Task: estimate the r2SCAN+rVV10 shifted to the HSE06 gap result for LiPaICl4 in C2/m, no. 12.
Answer: refractive index at 589 nm (along b) 1.81, refractive index at 589 nm (at 26° from c) 1.87 and refractive index at 589 nm (at 37° from a) 1.94

Task: estimate the r2SCAN shifted to the HSE06 gap result for the rubidium silver copper fluoride Rb4AgCu3F12 in I4/mmm, no. 139.
Answer: refractive index at 589 nm (across c) 1.03 and refractive index at 589 nm (along c) 1.34

Q: What does r2SCAN+rVV10 shifted to the HSE06 gap give for LuPoBr in Pmmn, no. 59?
A: The refractive index at 589 nm (along a) is 2.92, the refractive index at 589 nm (along b) is 3.19 and the refractive index at 589 nm (along c) is 2.51.

Task: estimate the r2SCAN shifted to the HSE06 gap result for Pb7V4O8F18 in P21/c.
Answer: refractive index at 589 nm (along b) 1.97, refractive index at 589 nm (at 12° from c) 2.04 and refractive index at 589 nm (at 42° from a) 2.11